Simulation summary

MgBe2As2 (space group P-3m1); MACE-MPA-0 (machine-learned potential); cell volume V: 81.33 Å³; number of formula units Z: 1
Ca2CuAuGa (space group Cm); r2SCAN+D4+SOC; cell volume V: 213.1 Å³; number of atoms in the cell: 10
Nb3PN (space group Cmcm); r²SCAN; cell volume V: 276.0 Å³; number of atoms in the cell: 20
FrScS2 (space group P63/mmc); PBEsol; cell volume V: 204.5 Å³; number of formula units Z: 2
Zn3S2Se (space group R3m); Stillinger-Weber (force field); cell volume V (hexagonal axes): 375.7 Å³; number of atoms in the cell: 18; volume per atom: 20.87 Å³
pyrite-type OsTe2; optB88-vdW; cell volume V: 274.2 Å³; number of formula units Z: 4; volume per atom: 22.85 Å³
TiV3 (space group Fm-3m); r²SCAN; cell volume V: 238.2 Å³; number of formula units Z: 4; volume per atom: 14.89 Å³
BeCdSi2As4 (space group Pc); r2SCAN+rVV10; cell volume V: 338.4 Å³; number of formula units Z: 2
PdCo8 (space group I4/mmm); HISS; cell volume V: 226.4 Å³; number of formula units Z: 2; volume per atom: 12.58 Å³
Fe3IrSi4 (space group R3); r²SCAN; cell volume V (hexagonal axes, Z = 3): 280.6 Å³
B2 MgY; r²SCAN; cell volume V (Z = 1): 55.53 Å³
Mn4SnN4 (space group P-43m); PET-OMat-S (machine-learned potential); cell volume V: 118.8 Å³; number of atoms in the cell: 9; volume per atom: 13.20 Å³
Li2TiO3 (space group C2/c); rigid-ion Morse (force field); cell volume V (Z = 4): 213.8 Å³; volume per atom: 8.909 Å³
Cr2WHfN4 (space group P3m1); PBEsol (remark: doubtful); cell volume V: 149.6 Å³; number of formula units Z: 2
GeSi3 (space group Imm2); rev-vdW-DF2; cell volume V: 338.0 Å³; number of formula units Z: 4
Tc6Sn2Sb3As9 (space group C2); r2SCAN+rVV10; cell volume V: 719.2 Å³; number of formula units Z: 2
In2AlPAs2 (space group P-3m1); BEEF-vdW; cell volume V (Z = 1): 129.9 Å³
Ta6OsRu (space group P4/mmm); PBEsol; cell volume V (8 atoms): 132.8 Å³
Ir2InSi (space group P2/m); r²SCAN; cell volume V: 60.92 Å³; number of atoms in the cell: 4
MoFe3Te4 (space group P-43m); PBEsol; cell volume V: 187.5 Å³; number of atoms in the cell: 8
PbSe (space group I4/mmm); rev-vdW-DF2; cell volume V (Z = 4): 249.2 Å³
Mg2Y3In (space group Cmmm); PBEsol; cell volume V (12 atoms): 312.9 Å³
MoMnCo (space group Imma); r²SCAN; cell volume V: 150.5 Å³; number of formula units Z: 4; volume per atom: 12.54 Å³
KRbCu2ZrTe4 (space group P2); SevenNet-l3i5 (machine-learned potential); cell volume V (Z = 1): 293.5 Å³
Ce7Rh3 (space group P63mc); r²SCAN; cell volume V: 538.8 Å³; number of formula units Z: 2
MoCoGe (space group Pnma); r²SCAN; cell volume V (Z = 4): 158.4 Å³
RbKF2 (space group Fm-3m); revPBE0; cell volume V: 311.7 Å³; number of formula units Z: 4
Er11Ni8Bi11 (space group C2); r2SCAN+rVV10; cell volume V (60 atoms): 1397 Å³
Be12Hf (space group I4/mmm); PET-OMat-S (machine-learned potential); cell volume V: 233.3 Å³; number of formula units Z: 2; volume per atom: 8.974 Å³
monoclinic WO3 (space group P21/c); PBEsol; cell volume V: 439.9 Å³; number of atoms in the cell: 32; volume per atom: 13.75 Å³
ordered Sc0.5In0.5N (space group P3m1); MS-B86bl; cell volume V (4 atoms): 61.33 Å³
CdGaAlS4 (space group I-4); r2SCAN+rVV10; cell volume V: 312.5 Å³; number of formula units Z: 2